DFT results

intermetallic Fe4Ni5 (I4/mmm, tetragonal) / r²SCAN / convex hull distance ΔE_hull: 30 meV atom⁻¹ / atomization energy per atom: 4.74 eV/atom / density of states at the Fermi level: 0.98 per eV per atom / band-structure Sommerfeld coefficient γ_band: 20.88 mJ/(mol K²) / calculated density: 8.53 g/cm^3
intermetallic WNb (P2_1/m, monoclinic) / PBEsol+DMFT / Sommerfeld coefficient γ: 3.106 mJ/(mol K²)
ordered Zr0.75Ti0.25Te (Pmn2_1, orthorhombic) / r²SCAN / convex hull distance ΔE_hull: 49 meV atom⁻¹ / atomization energy per atom: 4.80 eV/atom / density of states at the Fermi level: 0.30 per eV per atom / band-structure Sommerfeld coefficient γ_band: 1.42 mJ/(mol K²) / calculated density: 7.12 g/cm^3 / ΔEf with SOC: -0.932 eV/atom
monoclinic titanium monoxide (TiO) / r2SCAN+U / lattice vibrational entropy at 50 K: 0.8 J/(mol K) / lattice vibrational entropy at 100 K: 5.2 J/(mol K) / lattice vibrational entropy at 200 K: 20.0 J/(mol K) / lattice vibrational entropy at 298 K: 34.0 J/(mol K) / lattice vibrational entropy at 600 K: 64.4 J/(mol K) / lattice vibrational entropy at 1000 K: 88.8 J/(mol K); vs measured: standard entropy = 34.7 J/(mol K) (monoclinic, 298 K)
Mg2B24C (P-4n2, tetragonal) / r²SCAN / volume V at T = 300 K: 7.63 Å3/atom / ρ(300 K): 2.58 g/cm^3 / bulk modulus without zero-point or thermal effects: 215 GPa / B(0 K): 207 GPa / B(300 K): 206 GPa / isobaric heat capacity at 300 K: 313 J/(mol K)
cobalt telluride CoTe5 (Cmmm, orthorhombic) / PBEsol+DMFT / Sommerfeld coefficient γ: 10.554 mJ/(mol K²)
LuCoAl4 (Cmcm) / PBEsol+DMFT / Sommerfeld coefficient γ: 5.922 mJ/(mol K²)
CuCoGeS4 (Imma, orthorhombic) / r²SCAN / lattice vibrational entropy at 50 K: 9.1 J/(mol K) / lattice vibrational entropy at 100 K: 39.9 J/(mol K) / lattice vibrational entropy at 200 K: 111.3 J/(mol K) / lattice vibrational entropy at 298 K: 168.0 J/(mol K) / lattice vibrational entropy at 600 K: 281.4 J/(mol K) / lattice vibrational entropy at 1000 K: 368.9 J/(mol K)
titanium niobium aluminum carbide Ti3NbAl2C2 (P3m1, trigonal) / r2SCAN+DMFT at 600 K with a fixed double counting / magnetic-ion character at the poorer band edge in DMFT, set to 0 if gapless or if a wide band determines the gap: 0.00 % / electronic heat capacity coefficient by DMFT: 6.08 mJ/(mol K²)
sodium strontium gallium phosphide Na3Sr3GaP4 (P6_3mc, hexagonal) / r2SCAN+rVV10 / heat capacity at constant volume (50 K): 81 J/(mol K) / heat capacity at constant volume (100 K): 175 J/(mol K) / heat capacity at constant volume (200 K): 241 J/(mol K) / heat capacity at constant volume (298 K): 258 J/(mol K) / heat capacity at constant volume (600 K): 271 J/(mol K) / heat capacity at constant volume (1000 K): 273 J/(mol K)
LaHfSbO6 (P2_1/c, monoclinic) / PET-MAD, harmonic, on a structure that the potential relaxed and DFT didn't / MLIP ratio of the top to the bottom of the first phonon gap (1 if gapless): 1 / zero-point energy from a machine-learned potential: 64.3 meV atom⁻¹ / vibrational entropy at 298 K from a machine-learning potential: 181.8 J/(mol K)
CuRuTeO6 (C2/c, monoclinic) / r²SCAN / convex hull distance ΔE_hull: 72 meV atom⁻¹ / atomization energy per atom: 4.22 eV/atom / density of states at the Fermi level: 0.31 per eV per atom / band-structure Sommerfeld coefficient γ_band: 6.48 mJ/(mol K²) / calculated density: 6.37 g/cm^3 / ΔEf with SOC: -0.932 eV/atom
SrMgZn2In2 (P-3m1) / r²SCAN / convex hull distance ΔE_hull: 96 meV atom⁻¹ / atomization energy per atom: 2.17 eV/atom / density of states at the Fermi level: 0.32 per eV per atom / band-structure Sommerfeld coefficient γ_band: 4.50 mJ/(mol K²) / calculated density: 5.52 g/cm^3
YAg6O8Cl (Fm-3m, cubic) / r²SCAN / convex hull distance ΔE_hull: 0.0 meV atom⁻¹ / atomization energy per atom: 3.64 eV/atom / density of states at the Fermi level: 0.60 per eV per atom / band-structure Sommerfeld coefficient γ_band: 22.6 mJ/(mol K²) / calculated density: 6.17 g/cm^3
intermetallic HfZrMoZn (P4mm, tetragonal) / r²SCAN / convex hull distance ΔE_hull: 36 meV atom⁻¹ / atomization energy per atom: 4.98 eV/atom / density of states at the Fermi level: 0.86 per eV per atom / band-structure Sommerfeld coefficient γ_band: 8.12 mJ/(mol K²) / calculated density: 9.72 g/cm^3 / ΔEf with SOC: -0.189 eV/atom
intermetallic IrPt3 (P4/nmm, tetragonal) / r²SCAN / convex hull distance ΔE_hull: 10 meV atom⁻¹ / atomization energy per atom: 6.03 eV/atom / density of states at the Fermi level: 1.44 per eV per atom / band-structure Sommerfeld coefficient γ_band: 13.60 mJ/(mol K²) / calculated density: 21.49 g/cm^3 / ΔEf with SOC: 0.016 eV/atom